Computed values

[GGA-PBEsol] Ag2 S1 (space group #19): volume of the conventional unit cell = 208.4 Å³, number of atoms in the cell = 12, volume per atom = 17.37 Å³
[PBE+D3(BJ)] S1 Se1 W1 (space group #44): volume of the conventional unit cell = 448.0 Å³, number of atoms in the cell = 24
[GGA-PBE] O3 Ti1 Y1 (space group #194): volume of the conventional unit cell = 129.3 Å³, number of formula units Z = 2, volume per atom = 12.93 Å³
[GGA-PBEsol] Co1 Sn2 Zn1 (space group #164): volume of the conventional unit cell (Z = 1) = 73.52 Å³
[PET-MAD-S 1.6 (machine-learned potential)] Cu1 Pt2 Zn1 (space group #225): volume of the conventional unit cell (Z = 4) = 221.0 Å³, volume per atom = 13.81 Å³
[GGA-PBE] Ag3 Li4 Na1 S4 (space group #215): volume of the conventional unit cell (12 atoms) = 221.5 Å³, volume per atom = 18.46 Å³
[r²SCAN+rVV10] Co1 Nb4 Se2 Si1 Te2 (space group #72): volume of the conventional unit cell = 898.0 Å³, number of formula units Z = 4
[WC] N1 Ta1 (space group #194): volume of the conventional unit cell (Z = 2) = 42.01 Å³
[AM05] Ag1 La1 N1 (space group #129): volume of the conventional unit cell = 107.8 Å³, number of formula units Z = 2, volume per atom = 17.97 Å³
[vdW-DF-cx] Al2 As2 Te5 (space group #164): volume of the conventional unit cell = 236.4 Å³, number of formula units Z = 1
[r²SCAN+D3(BJ)] K2CaTa2O7 (space group I4/mmm): volume of the conventional unit cell = 335.6 Å³, number of atoms in the cell = 24, volume per atom = 13.98 Å³
[GGA-PBEsol] C2 Pa1 (space group #139): volume of the conventional unit cell = 77.61 Å³, number of formula units Z = 2
[r²SCAN] ZrRu2P2 (space group I4/mmm): volume of the conventional unit cell (10 atoms) = 146.1 Å³
[PET-OMat-S (machine-learned potential)] Fe2 Sb1 Zr1 (space group #194) (remark: not the ground state): volume of the conventional unit cell = 130.7 Å³, number of formula units Z = 2
[GGA-PBE] O1 Pb6 Te5 (space group #12): volume of the conventional unit cell (Z = 2) = 795.5 Å³
[r²SCAN] Ce2Ni4GeSi3 (space group P-4m2): volume of the conventional unit cell (10 atoms) = 155.0 Å³
[r²SCAN+rVV10] In6 Li1 Na12 (space group #148): volume of the conventional unit cell (hexagonal axes) = 1585 Å³, number of atoms in the cell = 57, volume per atom = 27.81 Å³
[GGA-PBEsol] cubic CsPbF3 (space group Pm-3m): volume of the conventional unit cell = 111.0 Å³, number of formula units Z = 1
[r²SCAN] InGa4AlN6 (space group Pmm2): volume of the conventional unit cell = 142.6 Å³, number of atoms in the cell = 12, volume per atom = 11.88 Å³
[r²SCAN] Ge3 Si1 Sn2 (space group #36): volume of the conventional unit cell (Z = 4) = 621.7 Å³
[r²SCAN] double perovskite Ba2YNbO6: volume of the conventional unit cell = 605.6 Å³, number of atoms in the cell = 40
[r²SCAN+rVV10] Al1 Ga1 K2 Te4 (space group #132): volume of the conventional unit cell = 505.4 Å³, number of formula units Z = 2, volume per atom = 31.59 Å³
[HSEsol] AgSi2BP4 (space group I-4): volume of the conventional unit cell (Z = 2) = 268.3 Å³
[r²SCAN] fcc Ir: volume of the conventional unit cell (4 atoms) = 57.15 Å³, volume per atom = 14.29 Å³